r²SCAN+rVV10 run on Nb5Te2 in I4/mmm finished: cell volume (14 atoms) = 296.2 Å³, volume per atom = 21.16 Å³
MACE-MPA-0 (machine-learned potential) run on hexagonal TaTi2N3 in P-6m2 finished: unit cell volume (6 atoms) = 61.20 Å³
r²SCAN+rVV10 run on MnReF6 in R-3 finished: cell volume V (hexagonal axes) = 313.7 Å³, number of formula units Z = 3
r²SCAN+rVV10 run on NaSrRhSi in P4/nmm finished: cell volume V = 222.0 Å³, number of formula units Z = 2, volume per atom = 27.75 Å³
MS2 run on wurtzite indium mononitride in P6_3mc finished: unit cell volume (Z = 2) = 62.09 Å³
PBEsol run on rhombohedral Sr2RhIr3 in R-3m finished: volume of the conventional unit cell (hexagonal axes, 18 atoms) = 333.7 Å³
MACE-MPA-0 (machine-learned potential) run on Ca6AgIn in P-6m2 finished: cell volume (8 atoms) = 260.5 Å³
PET-OMat-S (machine-learned potential) run on rhombohedral PbFe2HfO6 in R32 finished: cell volume V (hexagonal axes, 30 atoms) = 361.2 Å³